crystal & symmetry & theory & cell volume V (Z = 6) [Å³] & volume per atom [Å³] \\
\hline
VCo3 & P63/mmc, No. 194 & GGA-PBEsol & 249.8 & 10.41 \\